First-principles data

PBEsol+DMFT run on tetragonal AgCoPd2As2 [#115] finished: electronic heat capacity coefficient γ = 19.284 mJ/(mol K²)
PBEsol+DMFT run on orthorhombic PdSe2 [#58] finished: electronic heat capacity coefficient γ = 4.542 mJ/(mol K²)
PBEsol+DMFT run on tetragonal BaVNiP2 [#119] finished: electronic heat capacity coefficient γ = 30.815 mJ/(mol K²)
PBEsol+DMFT run on RuBi6O12 [R-3] finished: electronic heat capacity coefficient γ = 44.74 mJ/(mol K²)
PBEsol+DMFT run on orthorhombic Hf2WPd [#65] finished: electronic heat capacity coefficient γ = 6.640 mJ/(mol K²)
PBEsol+DMFT run on MoAu3 [I4/mmm] finished: electronic heat capacity coefficient γ = 20.652 mJ/(mol K²)
PBEsol+DMFT run on trigonal Ta2TiSiC4 [#156] finished: electronic heat capacity coefficient γ = 12.504 mJ/(mol K²)
PBEsol+DMFT run on orthorhombic TiNbCo4 [#51], 2:2 superlattice finished: electronic heat capacity coefficient γ = 37.410 mJ/(mol K²)
PBEsol+DMFT run on WRu4Al3 [I4/mmm], (100) surface, 6.4 Å film finished: electronic heat capacity coefficient γ = 13.848 mJ/(mol K²)
PBEsol+DMFT run on tetragonal Ru3Co2NiAl2 [#123] finished: electronic heat capacity coefficient γ = 52.088 mJ/(mol K²)
PBEsol+DMFT run on tetragonal Fe4IrAl5 [#123], +1.6% biaxial (001) strain at constant perpendicular cell length finished: electronic heat capacity coefficient γ = 50.26 mJ/(mol K²)
PBEsol+DMFT run on rhombohedral Hf2Mn3Ga [#166] finished: electronic heat capacity coefficient γ = 23.664 mJ/(mol K²)
PBEsol+DMFT run on Cr [Pm-3n], (111) surface, 6.8 Å film finished: electronic heat capacity coefficient γ = 5.099 mJ/(mol K²)
PBEsol+DMFT run on tetragonal TiTa4Mn5 [#123] finished: electronic heat capacity coefficient γ = 25.89 mJ/(mol K²)
PBEsol+DMFT run on rhombohedral Mg2RuGa3 [#166] finished: electronic heat capacity coefficient γ = 4.866 mJ/(mol K²)
PBEsol+DMFT run on trigonal NbPb2S5Se [#156] finished: electronic heat capacity coefficient γ = 9.846 mJ/(mol K²)